{"formula": "SnHgCa", "sg": "P63mc, hexagonal", "xc": "HSE06", "calculated E_gap [eV]": 0.0}
{"formula": "NaN3", "sg": "Cmce, orthorhombic", "xc": "HSE06", "calculated E_gap [eV]": 5.4}
{"formula": "ZrSiC2", "sg": "P3m1, trigonal", "xc": "B3LYP", "calculated E_gap [eV]": 2.0}
{"formula": "K3Si3B2O10Br", "sg": "C2", "xc": "HSE06", "calculated E_gap [eV]": 6.4}
{"formula": "CdLuCsTe3", "sg": "Cmcm, orthorhombic", "xc": "HSE06", "calculated E_gap [eV]": 2.2}
{"formula": "NbCuK2Se4", "sg": "Fddd, orthorhombic", "xc": "an optimally tuned hybrid with spin-orbit coupling", "calculated E_gap [eV]": 3.0}
{"formula": "Zn2KF5", "sg": "Cmmm, orthorhombic", "xc": "HSE06", "calculated E_gap [eV]": 5.9}
{"formula": "BaRa2I3F3", "sg": "Pmmn, orthorhombic", "xc": "HSE06", "calculated E_gap [eV]": 5.2}
{"formula": "ordered ZnS0.5Te0.5", "sg": "P-4m2, tetragonal", "case": "(001) in-plane biaxial strain of +3.6%", "xc": "HSE06@PBE", "calculated E_gap [eV]": 1.9, "expt.": "unstrained ZnS0.5Te0.5 (alloy): band gap = 2.36 eV"}
{"formula": "AlAg2Y", "sg": "Fm-3m, cubic", "xc": "LDA", "calculated E_gap [eV]": 0.0}
{"formula": "CuSr2LiSb2", "sg": "P-6m2, hexagonal", "xc": "HSE06", "calculated E_gap [eV]": 0.9}
{"formula": "Bi2NbO8As", "sg": "I-4, tetragonal", "xc": "HSE06", "calculated E_gap [eV]": 4.4}